- AgBS₂ (space group R3c, No. 161), phosphorus incorporated on the sulfur sublattice (P_S), site multiplicity 18, Wyckoff letter b, coordinates 0.13, 0.02, 0.12: HSE06 hybrid DFT (remark: further charges may be stable) (−/0) defect level above the top of the valence band 0.82 eV, (−/0) defect level below the bottom of the conduction band 2.22 eV
- In₂AsP (space group P4̄m2, No. 115), phosphorus interstitial (Pᵢ): r2SCAN+rVV10 with HSE06 band edges (0/+) defect level above the top of the valence band 0.66 eV, (0/+) defect level below the bottom of the conduction band 0.22 eV
- In₃AlSb₄ (space group P4̄3m, No. 215), antimony interstitial (Sbᵢ): r2SCAN+rVV10 with HSE06 band edges (0/+) defect level above the top of the valence band 0.48 eV, (0/+) defect level below the bottom of the conduction band 0.35 eV, (−/0) defect level above the top of the valence band 0.79 eV, (−/0) defect level below the bottom of the conduction band 0.04 eV
- MgAgSb (space group I4̄c2, No. 120), silver vacancy defect (v_Ag), Wyckoff site 4a, x = 0, y = 0, z = 0.25: HSE06 hybrid DFT (−/0) defect level above the top of the valence band 0.00 eV, (−/0) defect level below the bottom of the conduction band 0.30 eV
- CdZnSe₂ (space group P3m1, No. 156), selenium interstitial (Seᵢ): HSE06 hybrid DFT (+/2+) defect level above the top of the valence band 0.08 eV, (+/2+) defect level below the bottom of the conduction band 1.68 eV, (0/+) defect level above the top of the valence band 0.19 eV, (0/+) defect level below the bottom of the conduction band 1.57 eV
- α-ZnP₂O₆ (space group C2/c, No. 15), hydrogen interstitial defect (Hᵢ): HSE06 hybrid DFT (−/+) defect level above the top of the valence band 4.84 eV, (−/+) defect level below the bottom of the conduction band 2.24 eV
- wurtzite GaN, cadmium–cadmium defect pair (Cd_Ga–Cd_Ga): r2SCAN meta-GGA (0/+) defect level above the top of the valence band -0.13 eV, (−/0) defect level above the top of the valence band 0.26 eV, (2−/−) defect level above the top of the valence band 0.98 eV
- příbramite (CuSbSe2) (space group Pnma), interstitial Cu: HSE06 hybrid DFT (remark: further charges may be stable) (−/+) defect level above the top of the valence band 1.15 eV, (−/+) defect level below the bottom of the conduction band 0.06 eV
- alpha-CuAlCl₄, nickel incorporated on the copper sublattice (Ni_Cu): r2SCAN with HSE06 band edges (0/+) defect level above the top of the valence band 1.28 eV, (0/+) defect level below the bottom of the conduction band 3.21 eV, (−/0) defect level above the top of the valence band 3.38 eV, (−/0) defect level below the bottom of the conduction band 1.11 eV
- AgCd₂GaS₄ (space group Pmn2₁, No. 31), indium incorporated on the cadmium sublattice (In_Cd): DD-RSH-CAM (remark: further charges may be stable) (0/+) defect level above the top of the valence band 2.79 eV, (0/+) defect level below the bottom of the conduction band 0.03 eV
- Rb₂(OH)Br (space group P2₁/m, No. 11), rubidium vacancy defect (v_Rb), at (0.21, 0.25, 0.38) on a 2e lattice site: r2SCAN+rVV10 with HSE06 band edges (remark: further charges may be stable) (−/0) defect level above the top of the valence band 1.96 eV, (−/0) defect level below the bottom of the conduction band 3.09 eV
- melilite-type Ba₂ZnGe₂O₇, lanthanum incorporated on the barium sublattice (La_Ba): DD-RSH-CAM (−/+) defect level above the top of the valence band 6.25 eV, (−/+) defect level below the bottom of the conduction band 0.99 eV
- amorphous Ge₃₃.₃₃O₆₆.₆₇, silicon incorporated on the germanium site (Si_Ge), site-averaged: r2SCAN meta-GGA (remark: the same calculation in HSE06 failed its lab check; a learned potential made the glass) (0/+) defect level above the top of the valence band -0.09 eV, (2−/0) defect level above the top of the valence band 4.19 eV
- LiCl·H2O (space group Cmcm), N on O's site: r2SCAN with HSE06 band edges (remark: further charges may be stable) (+/3+) defect level above the top of the valence band 0.22 eV, (+/3+) defect level below the bottom of the conduction band 6.72 eV, (0/+) defect level above the top of the valence band 2.20 eV, (0/+) defect level below the bottom of the conduction band 4.74 eV, (−/0) defect level above the top of the valence band 3.33 eV, (−/0) defect level below the bottom of the conduction band 3.61 eV
- monoclinic ZrO₂, titanium–silicon defect pair (Ti_Zr–Si_Zr): HSE06 hybrid DFT (remark: some electrons of Si_Zr–Ti_Zr(-2) may be the host's own) (2−/−) defect level above the top of the valence band 4.95 eV, (2−/−) defect level below the bottom of the conduction band 0.26 eV
- orthorhombic AgInS₂, nickel incorporated on the indium sublattice (Ni_In): r2SCAN with HSE06 band edges (remark: further charges may be stable) (−/0) defect level above the top of the valence band 0.95 eV, (−/0) defect level below the bottom of the conduction band 0.66 eV